Computed values

LaCoB in No. 129, (001) surface plane
functional: RPBE
adsorption energy of H by RPBE: -0.59 eV
adsorption energy of CO by RPBE: -1.79 eV
adsorption energy of H less that of CO by RPBE: 1.20 eV

PrRh2P2 in P4/nmm
functional: RPBE
adsorption energy of H by RPBE: -0.39 eV